Simulation summary

Compound  Space group  Theory  Result
Fe4VTiGe2  R-3m  DFT-r2SCAN  shear modulus of elasticity 100 GPa; modulus of elasticity 246 GPa
Ga2ZnCu9  P4/mmm  DFT-r2SCAN  shear modulus of elasticity 46.6 GPa; modulus of elasticity 127 GPa; negative ratio of transverse to axial strain 0.36; mass per unit volume 8.91 g cm⁻³; bulk modulus −V(∂P/∂V) 149 GPa; universal anisotropy index A^U 3.4